{"compound": "CrH", "space_group": "P6_3/mmc", "method": "r²SCAN", "net magnetic moment per f.u. [μ_B]": 0.00}
{"compound": "CrB-type NbB", "method": "r²SCAN", "net magnetic moment per f.u. [μ_B]": 0.00}
{"compound": "Zr2BN", "space_group": "Cmcm", "method": "r²SCAN+rVV10", "net magnetic moment per f.u. [μ_B]": 0.00}
{"compound": "NaLiTiCl6", "space_group": "R-3", "method": "r²SCAN+rVV10", "net magnetic moment per f.u. [μ_B]": 0.00}
{"compound": "NaCaAu4", "space_group": "F-43m", "method": "r²SCAN", "net magnetic moment per f.u. [μ_B]": 0.00}
{"compound": "Ba3Ti4O9", "space_group": "C2", "method": "r²SCAN+U", "net magnetic moment per f.u. [μ_B]": 0.00}
{"compound": "Na2PbMnP2O8", "space_group": "P-3m1", "method": "revTPSS", "remark": "another spin order may be lower", "net magnetic moment per f.u. [μ_B]": 5.00}
{"compound": "CeYbN2", "space_group": "R-3m", "method": "r²SCAN", "net magnetic moment per f.u. [μ_B]": 0.09}
{"compound": "NaPtAu2O4", "space_group": "C2/m", "method": "r²SCAN", "net magnetic moment per f.u. [μ_B]": 0.41}
{"compound": "YIn2N3", "space_group": "Cmc21", "method": "r²SCAN", "net magnetic moment per f.u. [μ_B]": 0.00}
{"compound": "MnFe3CoPd2Ni", "space_group": "C2/m", "method": "r²SCAN", "remark": "another spin order may be lower", "net magnetic moment per f.u. [μ_B]": 15.61}
{"compound": "Ba2RhPd", "space_group": "P-3m1", "method": "r²SCAN", "net magnetic moment per f.u. [μ_B]": 0.00}
{"compound": "GaV2O5", "space_group": "C2/c", "method": "r²SCAN+U", "net magnetic moment per f.u. [μ_B]": 0.00}
{"compound": "AgMnSbO4F2", "space_group": "P-1", "method": "r²SCAN+U+rVV10", "net magnetic moment per f.u. [μ_B]": 0.00}
{"compound": "Nb3GeC2", "space_group": "P6_3/mmc", "method": "r²SCAN", "net magnetic moment per f.u. [μ_B]": 0.00}
{"compound": "CaCu3V4O12", "space_group": "C2/m", "method": "PBE+U", "remark": "another spin order may be lower", "net magnetic moment per f.u. [μ_B]": 0.98}
{"compound": "Ir2TiAl", "space_group": "P4/mmm", "method": "r²SCAN", "net magnetic moment per f.u. [μ_B]": 0.00}
{"compound": "LiBaYSe3", "space_group": "Cmcm", "method": "r²SCAN+rVV10", "net magnetic moment per f.u. [μ_B]": 0.00}
{"compound": "HfFe6Ge6", "space_group": "P6/mmm", "method": "WC", "remark": "other calculations of this phase find no net moment", "net magnetic moment per f.u. [μ_B]": 7.77}
{"compound": "SrMo5O8", "space_group": "P2_1/c", "method": "HSE", "net magnetic moment per f.u. [μ_B]": 0.00}
{"compound": "Ge(NH3)F2", "space_group": "Cm", "method": "HSE06+D3", "net magnetic moment per f.u. [μ_B]": 0.00}
{"compound": "C15 NbCo2", "space_group": "Fd-3m", "method": "PBE0", "remark": "in its own antiferromagnetic order", "net magnetic moment per f.u. [μ_B]": 0.00}
{"compound": "Ca3LaTi4O12", "space_group": "Pm", "method": "r²SCAN+U", "net magnetic moment per f.u. [μ_B]": 1.0}
{"compound": "CsSiAsTe", "space_group": "P-1", "method": "r²SCAN", "net magnetic moment per f.u. [μ_B]": 0.00}
{"compound": "Rb6Fe2Ge5As7", "space_group": "R3m", "method": "GGA-PBEsol", "net magnetic moment per f.u. [μ_B]": 0.02}
{"compound": "CuMg8Al15O32", "space_group": "R-3m", "method": "PBE0", "remark": "the magnetic order is undecided", "net magnetic moment per f.u. [μ_B]": 2.00}
{"compound": "Ag2CuAsSe4", "space_group": "I-4", "method": "r²SCAN+rVV10", "net magnetic moment per f.u. [μ_B]": 0.00}
{"compound": "Mn3CoPtNi7", "space_group": "Pmm2", "method": "r²SCAN", "remark": "another spin order may be lower", "net magnetic moment per f.u. [μ_B]": 17.77}
{"compound": "K3SrPu2O9", "space_group": "Cm", "method": "r²SCAN+U", "net magnetic moment per f.u. [μ_B]": 1.00}
{"compound": "Ti3Ta2NbFe3Ru3", "space_group": "Cmm2", "method": "r²SCAN+rVV10", "remark": "another spin order may be lower", "net magnetic moment per f.u. [μ_B]": 2.69}
{"compound": "TiCo4Be2Si", "space_group": "I4/mmm", "method": "r²SCAN", "net magnetic moment per f.u. [μ_B]": 0.00}
{"compound": "Cs10Fe2O3Te5", "space_group": "P-3m1", "method": "r²SCAN+rVV10", "net magnetic moment per f.u. [μ_B]": 0.00}